{"formula": "Na2YAcSe4", "sg": "P2/m", "xc": "r2SCAN+rVV10", "energy above hull (E_hull) [meV atom⁻¹]": 24, "E_coh per atom [eV per atom]": 4.63, "mass per unit volume [g/cc]": 5.09, "ΔEf with SOC [eV per atom]": -1.972}
{"formula": "NaCdAuTe2", "sg": "Pccm", "xc": "r2SCAN+rVV10", "energy above hull (E_hull) [meV atom⁻¹]": 42, "E_coh per atom [eV per atom]": 2.78, "mass per unit volume [g/cc]": 6.58, "ΔEf with SOC [eV per atom]": -0.508}
{"formula": "Rb2LiGaF6", "sg": "R-3m", "xc": "r2SCAN", "energy above hull (E_hull) [meV atom⁻¹]": 0.0, "E_coh per atom [eV per atom]": 4.22, "mass per unit volume [g/cc]": 4.30}
{"formula": "CaCdO2", "sg": "P4/mmm", "xc": "r2SCAN", "energy above hull (E_hull) [meV atom⁻¹]": 2, "E_coh per atom [eV per atom]": 4.46, "mass per unit volume [g/cc]": 5.74}
{"formula": "Nb3SeBr7", "sg": "P3m1", "xc": "r2SCAN+rVV10", "energy above hull (E_hull) [meV atom⁻¹]": 0.0, "E_coh per atom [eV per atom]": 4.19, "mass per unit volume [g/cc]": 5.37}
{"formula": "Sr2BiFeO6", "sg": "I4/m", "xc": "r2SCAN+U", "energy above hull (E_hull) [meV atom⁻¹]": 6, "mass per unit volume [g/cc]": 6.73, "ΔEf with SOC [eV per atom]": -2.133}
{"formula": "Cs2AuBr", "sg": "P4/mmm", "xc": "r2SCAN+rVV10", "energy above hull (E_hull) [meV atom⁻¹]": 9, "E_coh per atom [eV per atom]": 2.89, "mass per unit volume [g/cc]": 5.94, "ΔEf with SOC [eV per atom]": -1.148}
{"formula": "Ba2MnPdO6", "sg": "R-3m", "xc": "r2SCAN+U", "energy above hull (E_hull) [meV atom⁻¹]": 52, "mass per unit volume [g/cc]": 6.61}
{"formula": "SnSb2O6", "sg": "P-31m", "xc": "r2SCAN", "energy above hull (E_hull) [meV atom⁻¹]": 161, "E_coh per atom [eV per atom]": 4.28, "mass per unit volume [g/cc]": 5.91, "ΔEf with SOC [eV per atom]": -1.448}
{"formula": "C5H9N9O2S", "sg": "P-1", "xc": "r2SCAN+rVV10", "energy above hull (E_hull) [meV atom⁻¹]": 359, "E_coh per atom [eV per atom]": 4.31, "mass per unit volume [g/cc]": 1.73}
{"formula": "C17H10N4O5", "sg": "C2/c", "xc": "r2SCAN+rVV10", "energy above hull (E_hull) [meV atom⁻¹]": 240, "E_coh per atom [eV per atom]": 5.45, "mass per unit volume [g/cc]": 1.79}
{"formula": "Rb2ScSi4O10F", "sg": "P21/m", "xc": "r2SCAN", "energy above hull (E_hull) [meV atom⁻¹]": 0.0, "E_coh per atom [eV per atom]": 6.09, "mass per unit volume [g/cc]": 3.19}
{"formula": "CaBiVO5", "sg": "P21/c", "xc": "r2SCAN", "energy above hull (E_hull) [meV atom⁻¹]": 28, "E_coh per atom [eV per atom]": 5.40, "mass per unit volume [g/cc]": 4.89, "ΔEf with SOC [eV per atom]": -2.438}
{"formula": "copper molybdate", "sg": "P-1", "xc": "r2SCAN+U", "energy above hull (E_hull) [meV atom⁻¹]": 17, "mass per unit volume [g/cc]": 4.84}
{"formula": "NaSeF5", "sg": "Pnma", "xc": "r2SCAN", "energy above hull (E_hull) [meV atom⁻¹]": 0.0, "E_coh per atom [eV per atom]": 3.32, "mass per unit volume [g/cc]": 3.20}
{"formula": "CuMgF5", "sg": "C2/c", "xc": "r2SCAN", "energy above hull (E_hull) [meV atom⁻¹]": 57, "E_coh per atom [eV per atom]": 3.96, "mass per unit volume [g/cc]": 3.75}
{"formula": "Ba8FeNb6O24", "sg": "C2/m", "xc": "r2SCAN+U", "energy above hull (E_hull) [meV atom⁻¹]": 0.0, "mass per unit volume [g/cc]": 6.29}
{"formula": "InSb2O4Cl", "sg": "P4/mmm", "xc": "r2SCAN", "energy above hull (E_hull) [meV atom⁻¹]": 16, "E_coh per atom [eV per atom]": 4.02, "mass per unit volume [g/cc]": 6.27, "ΔEf with SOC [eV per atom]": -1.489}
{"formula": "Rb2Sn2S5", "sg": "C2/c", "xc": "r2SCAN+rVV10", "energy above hull (E_hull) [meV atom⁻¹]": 0.0, "E_coh per atom [eV per atom]": 3.60, "mass per unit volume [g/cc]": 3.81, "ΔEf with SOC [eV per atom]": -0.935}
{"formula": "Ce3O3S2", "sg": "Pnma", "xc": "r2SCAN", "energy above hull (E_hull) [meV atom⁻¹]": 0.0, "E_coh per atom [eV per atom]": 6.56, "mass per unit volume [g/cc]": 5.99}
{"formula": "La2NiInO6", "sg": "P21/c", "xc": "r2SCAN+U", "energy above hull (E_hull) [meV atom⁻¹]": 52, "mass per unit volume [g/cc]": 7.08}
{"formula": "Ba6Bi4O", "sg": "P4/mnc", "xc": "r2SCAN+rVV10", "energy above hull (E_hull) [meV atom⁻¹]": 102, "E_coh per atom [eV per atom]": 3.80, "mass per unit volume [g/cc]": 6.50, "ΔEf with SOC [eV per atom]": -1.401}
{"formula": "mercury tungstate", "sg": "C2/c", "experiment": "density 9.212 g/cm³ (monoclinic), formation enthalpy -937 kJ/mol (298 K)", "xc": "r2SCAN", "energy above hull (E_hull) [meV atom⁻¹]": 0.0, "E_coh per atom [eV per atom]": 5.00, "mass per unit volume [g/cc]": 9.07, "ΔEf with SOC [eV per atom]": -1.691}
{"formula": "TiFeIrGa", "sg": "F-43m", "xc": "r2SCAN", "energy above hull (E_hull) [meV atom⁻¹]": 46, "E_coh per atom [eV per atom]": 5.43, "mass per unit volume [g/cc]": 11.43, "ΔEf with SOC [eV per atom]": -0.596}